Q: What does DFT-r2SCAN give for MgCdZn4Se2Te4 [C222, orthorhombic]?
A: The cell volume (Z = 2) is 679.9 Å³.

Q: What does r²SCAN+rVV10 give for YbNi2P2 [I4/mmm, tetragonal]?
A: The cell volume is 135.6 Å³ and the number of formula units Z is 2.